Calculated properties

According to PBE0, CsLi2Ba2MgF9 [P63/mmc] has a PBE0 band gap of 9.61 eV.
At the r2SCAN linear response level, PbOs2O6 [Pnma] shows a spin-wave velocity v_sw from linear-response theory of 102.0 km s⁻¹.
According to revPBE, CrFe2CoNi8 [P4/mmm] has a calculated bandgap energy of 0.00 eV.
At the vdW-DF3-opt2 level, Ca2Br3F [Pnma] shows a net magnetization of 0.00 μB per atom.
According to r2SCAN+rVV10, Bi(BF4)F2 [P1] has an atomic volume of 12.7 Å^3/atom.
At the DFT (r2SCAN) level, GdLuSc2Al4 [Pmmm] shows a net magnetization of 0.90 μB per atom.
According to DFT-PBEsol, TiNiSi-type MnCoSi(010) surface (5.4-Å-thick slab) has a work function Φ of 4.76 eV.
According to DFT (r2SCAN), aluminium arsenate [I41md] has a high-frequency dielectric constant of 3.88, a lowest optical phonon frequency ω_opt(Γ) of 177 cm⁻¹, an ω_max(Γ) with LO–TO splitting of 869 cm⁻¹ and a mean polar phonon frequency of 328 cm⁻¹.